DFT results

At the HSE06 level, LuMgNi$_{9}$Y (No. 160) (remark: doubtful; another spin order may be lower) shows a total spin moment of 3.38 μB/formula unit.
At the r2SCAN+rVV10 level, OsCl4F2 (P-1) shows a total spin moment of 2.00 μB/formula unit.
According to r2SCAN+rVV10, LiAgSO4 (I-4) has a total spin moment of 0.00 μB/formula unit.
According to WC, CdCr$_{2}$O$_{6}$Ti (No. 146) (remark: other calculations of this phase find no net moment) has a total spin moment of 6.0 μB/formula unit.